DFT results

Q: What does HSEsol give for RhAgRb<sub>2</sub>Cl<sub>6</sub> (space group Fm-3m, No. 225)?
A: The volume of the conventional unit cell (40 atoms) is 984.4 Å³ and the volume per atom is 24.61 Å³.

Task: estimate the SevenNet-l3i5 (machine-learned potential) result for UPO<sub>4</sub>Cl (space group Cmcm, No. 63).
Answer: unit cell volume 440.7 Å³ and number of formula units Z 4

Q: What does LDA give for Mo<sub>3</sub>WTe<sub>8</sub> (space group P-6m2, No. 187)?
A: The cell volume V (12 atoms) is 292.6 Å³.

Task: estimate the r2SCAN result for TaLa<sub>2</sub>NaO<sub>6</sub> (space group P2<sub>1</sub>/c, No. 14).
Answer: volume of the conventional unit cell 277.6 Å³ and number of atoms in the cell 20

Task: estimate the LDA result for C2H5F6N2Bi (space group P21/c).
Answer: cell volume V 654.3 Å³ and number of formula units Z 4

Task: estimate the PET-MAD-S 1.6 (machine-learned potential) result for Cu<sub>2</sub>Cs<sub>2</sub>Cl<sub>2</sub>IBr (space group Amm2, No. 38).
Answer: conventional cell volume (16 atoms) 510.7 Å³

Task: estimate the r2SCAN result for Nb13Rh3 (space group Amm2).
Answer: unit cell volume (32 atoms) 549.8 Å³ and volume per atom 17.18 Å³

Q: What does PBEsol+U give for ZnSiN2 (space group I-42d)?
A: The unit cell volume (16 atoms) is 160.1 Å³.

Q: What does GAM give for ReW<sub>2</sub> (space group Cmmm, No. 65)?
A: The unit cell volume is 185.2 Å³ and the number of formula units Z is 4.

Q: What does r2SCAN give for ZnCu<sub>2</sub> (space group Cmcm, No. 63)?
A: The unit cell volume (Z = 4) is 144.8 Å³.

Q: What does PET-OMat-S (machine-learned potential) give for D019 InTi<sub>3</sub> (space group P6<sub>3</sub>/mmc, No. 194)?
A: The cell volume is 145.5 Å³, the number of atoms in the cell is 8 and the volume per atom is 18.19 Å³.

Task: estimate the LDA result for CuAuScMg (space group F-43m, No. 216).
Answer: cell volume 259.7 Å³ and number of atoms in the cell 16